- copper indium germanide Cu6InGe (space group P-6m2): r2SCAN K_0 132 GPa
- ordered Mg2RhGa0.5Al0.5 (space group P-6m2): r2SCAN K_0 88 GPa
- CaFeVP4O14 (space group P1): r2SCAN+U K_0 59 GPa
- lanthanum nickel boride La2Ni5B4 (space group C2/m): r2SCAN K_0 147 GPa
- Mn-Fe-Cd compound MnFeCd (space group Pnma): SevenNet-l3i5 (machine-learned potential) K_0 90 GPa
- calcium gallium aluminum oxide Ca2GaAlO5 (space group Ima2): r2SCAN K_0 150 GPa
- Fe-Ni compound Fe7Ni (space group I4/mmm): r2SCAN K_0 189 GPa
- Y-Sc-Mg compound Y3ScMg6 (space group P21/m): r2SCAN K_0 44 GPa
- aluminum molybdenum oxide Al4Mo6O15 (space group P1): r2SCAN+U K_0 166 GPa
- Ti-Zn-Bi compound Ti4ZnBi (space group Cmmm): r2SCAN K_0 105 GPa
- Ag6SbF12 (space group R-3): r2SCAN K_0 46 GPa
- silver platinum indium oxide AgPtInO4 (space group Imma): r2SCAN K_0 137 GPa